Ga2PtLaSi (I4mm, tetragonal) by r2SCAN meta-GGA → E_above_hull 0.0 meV/atom, crystal binding energy relative to isolated atoms 4.92 eV/atom, Fermi-level density of states 0.28 per eV per atom, bare linear specific-heat coefficient γb 3.30 mJ/(mol K²), ρ_calc 8.54 g/cm3, formation energy with SOC -0.926 eV/atom
AlCu2Ca2 (Immm, orthorhombic) by r2SCAN meta-GGA → E_above_hull 0.0 meV/atom, crystal binding energy relative to isolated atoms 3.34 eV/atom, Fermi-level density of states 0.41 per eV per atom, bare linear specific-heat coefficient γb 4.85 mJ/(mol K²), ρ_calc 3.70 g/cm3
Mn3Ru3ZnP4 (P-6m2) by r2SCAN meta-GGA → E_above_hull 67 meV/atom, crystal binding energy relative to isolated atoms 4.51 eV/atom, Fermi-level density of states 0.54 per eV per atom, bare linear specific-heat coefficient γb 14.0 mJ/(mol K²), ρ_calc 7.45 g/cm3
GdSiBr (P-3m1, trigonal) by r2SCAN+rVV10 → E_above_hull 0.0 meV/atom, crystal binding energy relative to isolated atoms 4.90 eV/atom, Fermi-level density of states 0.23 per eV per atom, bare linear specific-heat coefficient γb 1.65 mJ/(mol K²), ρ_calc 5.90 g/cm3
Al3Rh2Y (P6/mmm, hexagonal) by r2SCAN meta-GGA → E_above_hull 57 meV/atom, crystal binding energy relative to isolated atoms 5.23 eV/atom, Fermi-level density of states 0.57 per eV per atom, bare linear specific-heat coefficient γb 8.04 mJ/(mol K²), ρ_calc 6.13 g/cm3
ZnPtSi (Pnma, orthorhombic) by r2SCAN meta-GGA → E_above_hull 37 meV/atom, crystal binding energy relative to isolated atoms 4.43 eV/atom, Fermi-level density of states 0.21 per eV per atom, bare linear specific-heat coefficient γb 1.47 mJ/(mol K²), ρ_calc 10.76 g/cm3, formation energy with SOC -0.474 eV/atom
NpRb12O7 (R-3, rhombohedral) by r2SCAN+rVV10 → E_above_hull 24 meV/atom, crystal binding energy relative to isolated atoms 3.26 eV/atom, Fermi-level density of states 0.09 per eV per atom, bare linear specific-heat coefficient γb 4.4 mJ/(mol K²), ρ_calc 2.89 g/cm3, formation energy with SOC -1.529 eV/atom
Ir5Rh4Ni (P4/mmm, tetragonal) by r2SCAN meta-GGA → E_above_hull 26 meV/atom, crystal binding energy relative to isolated atoms 6.20 eV/atom, Fermi-level density of states 1.06 per eV per atom, bare linear specific-heat coefficient γb 25.1 mJ/(mol K²), ρ_calc 17.43 g/cm3, formation energy with SOC -0.014 eV/atom